Calculated properties

| Formula | Symmetry | Method | Result |
|---|---|---|---|
| silver indium molybdate (AgInMo2O8) | C2 | r2SCAN | formation energy relative to the convex hull 20 meV per atom; atomization energy per atom 5.08 eV/atom; N(E_F) 0.12 per eV per atom; band-structure Sommerfeld coefficient γ_band 3.4 mJ/(mol K²); mass per unit volume 5.74 g/cc |
| PdAuO2 | P6_3/mmc | r2SCAN | formation energy relative to the convex hull 69 meV per atom; atomization energy per atom 3.61 eV/atom; N(E_F) 0.33 per eV per atom; band-structure Sommerfeld coefficient γ_band 3.12 mJ/(mol K²); mass per unit volume 10.29 g/cc; formation energy per atom including spin-orbit coupling -0.309 eV/atom |
| MgCuIn2 | Cmcm | r2SCAN | formation energy relative to the convex hull 20 meV per atom; atomization energy per atom 2.70 eV/atom; N(E_F) 0.24 per eV per atom; band-structure Sommerfeld coefficient γ_band 2.28 mJ/(mol K²); mass per unit volume 6.56 g/cc |
| Mg6Cd2Ga | P-62m | r2SCAN | formation energy relative to the convex hull 0.0 meV per atom; atomization energy per atom 1.81 eV/atom; N(E_F) 0.35 per eV per atom; band-structure Sommerfeld coefficient γ_band 7.47 mJ/(mol K²); mass per unit volume 3.89 g/cc |